Q: What does BLYP give for Cu3SbS4 (No. 38) (atomic ordering with Imm2 symmetry) (remark: doubtful: it includes the strain energy of another functional's geometry)?
A: The total-energy difference E − E(ordered P-43m) is 65.16 meV/atom.